Calculated properties

With DFT-PBEsol, we obtain for orthorhombic ZrTiGe2 in Amm2 a unit cell volume of 137.2 Å³, a number of formula units Z of 2 and a volume per atom of 17.15 Å³. Calculations on monoclinic Ti5Nb in Cm with DFT-r2SCAN yield a unit cell volume of 209.6 Å³ and a number of formula units Z of 2. Calculations on ZrSi4C5 in I-4 with SevenNet-l3i5 (machine-learned potential) yield a unit cell volume (20 atoms) of 226.9 Å³. With r2SCAN+rVV10, we obtain for cubic Mg2IrAs in F-43m a unit cell volume (Z = 4) of 253.6 Å³. Calculations on rhombohedral Li2Ge2Te3 in R-3m with DFT-r2SCAN yield a unit cell volume (hexagonal axes, Z = 3) of 529.4 Å³. Calculations on orthorhombic Ta15Co in Cmmm with SevenNet-0 (machine-learned potential) yield a unit cell volume of 569.8 Å³ and a number of formula units Z of 2. With DFT-PBEsol, we obtain for orthorhombic HfZr2Co3Zn3In3 in Imm2 a unit cell volume (24 atoms) of 378.4 Å³. With PET-OMAD-S (machine-learned potential), we obtain for orthorhombic Ag3In3SnSb in Pmm2 a unit cell volume of 182.2 Å³ and a number of formula units Z of 1.